DFT results

[LDA] MgZrIrAl (space group F-43m): lowest optical-branch frequency at the BZ center (negative for an imaginary mode) = 154.6 cm^-1, one-third of the trace of the high-frequency dielectric tensor = 19.33, isotropically averaged linear thermal expansion coefficient (TEC) at 300 K = 9.077 ppm/°C, macroscopic Grüneisen parameter at 300 K = 1.850, heat capacity at 300 K under constant pressure = 91.48 J/(mol K), 298.15 K entropy = 112.92 J/(mol K)
[r2SCAN] RhPdSb (space group P4/nmm): E above hull = 0.0 meV/atom, energy of cohesion = 4.49 eV atom⁻¹, density of states at the Fermi level = 0.16 per eV per atom, bare linear specific-heat coefficient γb = 1.14 mJ/(mol K²), density = 10.43 g/cm³, formation energy with SOC = -0.452 eV atom⁻¹
[r²SCAN+U+rVV10] LiCrBr4 (space group P2/m): constant-volume heat capacity (Cv, 50 K) = 49.8 J/(mol K), constant-volume heat capacity (Cv, 100 K) = 97.2 J/(mol K), constant-volume heat capacity (Cv, 200 K) = 131.4 J/(mol K), constant-volume heat capacity (Cv, 298 K) = 141.0 J/(mol K), constant-volume heat capacity (Cv, 600 K) = 147.6 J/(mol K), constant-volume heat capacity (Cv, 1000 K) = 148.8 J/(mol K)
[PBEsol+DMFT] TiFeP(001) surface (space group Pnma), 13.4 Å film: electronic specific heat coefficient Cel/T = 16.110 mJ/(mol K²)
[r²SCAN+rVV10] Sr2LaYS4 (space group P2/m): E above hull = 53 meV/atom, energy of cohesion = 5.48 eV atom⁻¹, density of states at the Fermi level = 0.38 per eV per atom, bare linear specific-heat coefficient γb = 7.20 mJ/(mol K²), density = 4.45 g/cm³
[r2SCAN] Mg2ZnO3 (space group Cmc2_1): lattice vibrational entropy at 50 K = 4.8 J/(mol K), lattice vibrational entropy at 100 K = 21.0 J/(mol K), lattice vibrational entropy at 200 K = 63.0 J/(mol K), lattice vibrational entropy at 298 K = 102.6 J/(mol K), lattice vibrational entropy at 600 K = 191.4 J/(mol K), lattice vibrational entropy at 1000 K = 264.0 J/(mol K)
[r2SCAN] Pd5Zn4In (space group P4/mmm): E above hull = 15 meV/atom, energy of cohesion = 3.46 eV atom⁻¹, density of states at the Fermi level = 0.34 per eV per atom, bare linear specific-heat coefficient γb = 8.0 mJ/(mol K²), density = 10.32 g/cm³
[PBEsol+DMFT] Co4Al3Ge (space group P4/mmm), at 10 GPa: electronic specific heat coefficient Cel/T = 19.760 mJ/(mol K²)
[r²SCAN+U] Ba2FeSnO6 (space group P4/mmm): E above hull = 41 meV/atom, density of states at the Fermi level = 0.10 per eV per atom, bare linear specific-heat coefficient γb = 2.4 mJ/(mol K²), density = 6.81 g/cm³, formation energy with SOC = -2.336 eV atom⁻¹
[r2SCAN] Sc5GaSn3 (space group P6_3/mcm): E above hull = 0.0 meV/atom, energy of cohesion = 4.37 eV atom⁻¹, density of states at the Fermi level = 0.92 per eV per atom, bare linear specific-heat coefficient γb = 19.53 mJ/(mol K²), density = 5.46 g/cm³, formation energy with SOC = -0.733 eV atom⁻¹
[r2SCAN] MgZrP2 (space group R-3m): E above hull = 55 meV/atom, energy of cohesion = 4.62 eV atom⁻¹, density of states at the Fermi level = 0.15 per eV per atom, bare linear specific-heat coefficient γb = 1.40 mJ/(mol K²), density = 3.87 g/cm³
[r2SCAN] beta-Cu2V2O7 (space group C2/c): constant-volume heat capacity (Cv, 50 K) = 40 J/(mol K), constant-volume heat capacity (Cv, 100 K) = 94 J/(mol K), constant-volume heat capacity (Cv, 200 K) = 164 J/(mol K), constant-volume heat capacity (Cv, 298 K) = 202 J/(mol K), constant-volume heat capacity (Cv, 600 K) = 250 J/(mol K), constant-volume heat capacity (Cv, 1000 K) = 264 J/(mol K)
[PBEsol+DMFT] TiW2CrN2(110) surface (space group P4mm), 4.2 Å film: electronic specific heat coefficient Cel/T = 11.664 mJ/(mol K²)
[r2SCAN] ZrTiFe2 (space group P4/mmm): E above hull = 118 meV/atom, energy of cohesion = 5.00 eV atom⁻¹, density of states at the Fermi level = 0.69 per eV per atom, bare linear specific-heat coefficient γb = 6.52 mJ/(mol K²), density = 6.86 g/cm³
[r2SCAN] CoZn3 (space group P6_3/mmc): E above hull = 58 meV/atom, energy of cohesion = 2.29 eV atom⁻¹, density of states at the Fermi level = 0.40 per eV per atom, bare linear specific-heat coefficient γb = 3.76 mJ/(mol K²), density = 8.27 g/cm³
[r2SCAN] Sr2AuGe2Si (space group Fmmm): E above hull = 2 meV/atom, energy of cohesion = 3.95 eV atom⁻¹, density of states at the Fermi level = 0.13 per eV per atom, bare linear specific-heat coefficient γb = 1.92 mJ/(mol K²), density = 6.16 g/cm³, formation energy with SOC = -0.720 eV atom⁻¹
[r2SCAN] CoScTe (space group F-43m): constant-volume heat capacity (Cv, 50 K) = 14.4 J/(mol K), constant-volume heat capacity (Cv, 100 K) = 42.0 J/(mol K), constant-volume heat capacity (Cv, 200 K) = 63.6 J/(mol K), constant-volume heat capacity (Cv, 298 K) = 69.3 J/(mol K), constant-volume heat capacity (Cv, 600 K) = 73.5 J/(mol K), constant-volume heat capacity (Cv, 1000 K) = 74.4 J/(mol K)
[r2SCAN] CsCl-type LaIn (space group Pm-3m): constant-volume heat capacity (Cv, 50 K) = 31.0 J/(mol K), constant-volume heat capacity (Cv, 100 K) = 43.4 J/(mol K), constant-volume heat capacity (Cv, 200 K) = 48.2 J/(mol K), constant-volume heat capacity (Cv, 298 K) = 49.0 J/(mol K), constant-volume heat capacity (Cv, 600 K) = 49.6 J/(mol K), constant-volume heat capacity (Cv, 1000 K) = 49.8 J/(mol K)
[r²SCAN+rVV10] Hg2CdTe2Se (space group Cmc2_1): E above hull = 36 meV/atom, energy of cohesion = 2.07 eV atom⁻¹, density of states at the Fermi level = 0.001 per eV per atom, bare linear specific-heat coefficient γb = 0.018 mJ/(mol K²), density = 7.20 g/cm³, formation energy with SOC = -0.322 eV atom⁻¹
[PBEsol+DMFT] Pt4NiCu3 (space group P4/mmm), +1.5% uniaxial strain along [100]: electronic specific heat coefficient Cel/T = 35.664 mJ/(mol K²)
[r2SCAN] YNi3Ga2 (space group P6/mmm): E above hull = 9 meV/atom, energy of cohesion = 4.52 eV atom⁻¹, density of states at the Fermi level = 0.50 per eV per atom, bare linear specific-heat coefficient γb = 7.02 mJ/(mol K²), density = 7.65 g/cm³
[r2SCAN] NiRuGe2 (space group Pmc21): E above hull = 31 meV/atom, energy of cohesion = 4.95 eV atom⁻¹, density of states at the Fermi level = 0.14 per eV per atom, bare linear specific-heat coefficient γb = 1.32 mJ/(mol K²), density = 9.05 g/cm³
[r2SCAN] La8Ru2In (space group C2/m): E above hull = 103 meV/atom, energy of cohesion = 4.47 eV atom⁻¹, density of states at the Fermi level = 0.97 per eV per atom, bare linear specific-heat coefficient γb = 25.2 mJ/(mol K²), density = 6.79 g/cm³
[r2SCAN] Au7As (space group Fm-3m): E above hull = 130 meV/atom, energy of cohesion = 3.23 eV atom⁻¹, density of states at the Fermi level = 0.29 per eV per atom, bare linear specific-heat coefficient γb = 5.44 mJ/(mol K²), density = 17 g/cm³, formation energy with SOC = 0.127 eV atom⁻¹
[PBEsol+DMFT] Ti6In2N (space group P-3m1): electronic specific heat coefficient Cel/T = 38.736 mJ/(mol K²)
[PBEsol+DMFT] Fe2NiZnC (space group P4/mmm): electronic specific heat coefficient Cel/T = 69.85 mJ/(mol K²)
[r²SCAN+U] Ba2CoReO6 (space group Fm-3m): lattice vibrational entropy at 50 K = 20 J/(mol K), lattice vibrational entropy at 100 K = 70 J/(mol K), lattice vibrational entropy at 200 K = 167 J/(mol K), lattice vibrational entropy at 298 K = 244 J/(mol K), lattice vibrational entropy at 600 K = 401 J/(mol K), lattice vibrational entropy at 1000 K = 524 J/(mol K)
[r2SCAN] Ti2VZn (space group P4/mmm): E above hull = 0.0 meV/atom, energy of cohesion = 4.02 eV atom⁻¹, density of states at the Fermi level = 0.58 per eV per atom, bare linear specific-heat coefficient γb = 5.44 mJ/(mol K²), density = 5.61 g/cm³
[r²SCAN, harmonic] Rb2PdCl3F (space group Amm2): r2SCAN first phonon gap ω_top/ω_bottom (no gap = 1) = 1.27, zero-point vibrational energy (ZPVE) from the r2SCAN meta-GGA = 28.2 meV/atom, vibrational contribution to the entropy at 298 K using the r²SCAN functional = 278.6 J/(mol K)
[r2SCAN] Ba3SrCa2W2O12 (space group P1): lattice vibrational entropy at 50 K = 54 J/(mol K), lattice vibrational entropy at 100 K = 160 J/(mol K), lattice vibrational entropy at 200 K = 354 J/(mol K), lattice vibrational entropy at 298 K = 504 J/(mol K), lattice vibrational entropy at 600 K = 812 J/(mol K), lattice vibrational entropy at 1000 K = 1058 J/(mol K)
[PBEsol] CdSnAsSb (space group I2_12_12_1): lowest optical-branch frequency at the BZ center (negative for an imaginary mode) = 33.76 cm^-1, isotropically averaged linear thermal expansion coefficient (TEC) at 300 K = 4.217 ppm/°C, macroscopic Grüneisen parameter at 300 K = 0.472, heat capacity at 300 K under constant pressure = 96.36 J/(mol K), 298.15 K entropy = 172.48 J/(mol K)
[r²SCAN+U] inverse weberite MnVF5·2H2O: lattice vibrational entropy at 50 K = 20 J/(mol K), lattice vibrational entropy at 100 K = 69 J/(mol K), lattice vibrational entropy at 200 K = 168 J/(mol K), lattice vibrational entropy at 298 K = 248 J/(mol K), lattice vibrational entropy at 600 K = 419 J/(mol K), lattice vibrational entropy at 1000 K = 559 J/(mol K)